| compound | symmetry | functional | remark | result |
|---|---|---|---|---|
| silicon | No. 92 | DFT-r2SCAN | - | unit cell volume (20 atoms) 412.0 Å³ |
| Pb3SnHg2Te6 | Cmmm | DFT-PBEsol | - | unit cell volume (Z = 2) 738.1 Å³ |
| Ru2CaC2 | No. 70 | DFT-PBEsol | - | unit cell volume (40 atoms) 529.3 Å³ |
| Al4AsTe3 | No. 139 | DFT-PBEsol | - | unit cell volume (Z = 2) 362.2 Å³; volume per atom 22.64 Å³ |
| NiMoSi | No. 216 | DFT (LDA) | doubtful | unit cell volume 165.6 Å³; number of atoms in the cell 12 |
| Zn2Ni4Y2La | No. 12 | MACE-MPA-0 (machine-learned potential) | - | unit cell volume (18 atoms) 335.4 Å³; volume per atom 18.63 Å³ |
| BiNbSb2Te6 | P312 | r2SCAN+rVV10 | - | unit cell volume (Z = 8) 2546 Å³ |
| Rh | Fm-3m | vdW-DF-cx | - | unit cell volume 54.36 Å³; number of atoms in the cell 4 |
| Ni3CoSi8 | No. 65 | DFT-PBE | - | unit cell volume 316.1 Å³; number of formula units Z 2 |
| Cs3AsTe3 | No. 14 | r2SCAN+rVV10 | - | unit cell volume 1281 Å³; number of formula units Z 4; volume per atom 45.74 Å³ |
| Ga3Ag2Cl13 | No. 8 | r2SCAN+D4 | - | unit cell volume (Z = 2) 1012 Å³ |
| Fe3PtSi4 | R3 | DFT-HSE06 | - | unit cell volume (hexagonal axes, 24 atoms) 278.9 Å³; volume per atom 11.62 Å³ |
| BaTeI | Immm | rev-vdW-DF2 | - | unit cell volume (Z = 4) 526.1 Å³; volume per atom 43.84 Å³ |
| Al3CuAs2Se2 | No. 115 | DFT-r2SCAN | - | unit cell volume 177.8 Å³; number of formula units Z 1; volume per atom 22.23 Å³ |
| SnTiSr2O6 | No. 87 | SevenNet-0 (machine-learned potential) | - | unit cell volume (20 atoms) 259.6 Å³ |
| Sn3Hf2O10 | No. 12 | DFT-r2SCAN | - | unit cell volume 363.9 Å³; number of formula units Z 2 |
| AlP3 | R-3m | DFT-r2SCAN | - | unit cell volume (hexagonal axes, 24 atoms) 410.9 Å³; volume per atom 17.12 Å³ |
| NiCoLaAs2 | No. 119 | rMS-RPBEl | doubtful: it relaxed to a cell whose proportions differ from the given one's by over 8% | unit cell volume (Z = 2) 174.1 Å³; volume per atom 17.41 Å³ |
| hexagonal La2O3 | P-3m1 | PET-MAD-S 1.6+D3(BJ) (machine-learned potential) | - | unit cell volume 80.54 Å³; number of atoms in the cell 5 |
| Au3NaRb2As2 | No. 166 | r2SCAN+rVV10 | - | unit cell volume (hexagonal axes) 1273 Å³; number of atoms in the cell 48 |
| ZrHf3O8 | No. 38 | DFT-PBE | - | unit cell volume 273.3 Å³; number of formula units Z 2 |
| RuPo2 | No. 58 | DFT-r2SCAN | - | unit cell volume 155.8 Å³; number of formula units Z 2 |
| Pt11CuO16 | No. 111 | DFT-r2SCAN | - | unit cell volume 345.8 Å³; number of formula units Z 1; volume per atom 12.35 Å³ |
| scandium oxide | No. 60 | DFT (LDA) | - | unit cell volume 216.6 Å³; number of atoms in the cell 20 |